Simulation summary

When NiAs-type PdSb is calculated with PET-OMat-S (machine-learned potential), the volume of the unit cell (4 atoms) is 84.27 Å³ and the volume per atom is 21.07 Å³.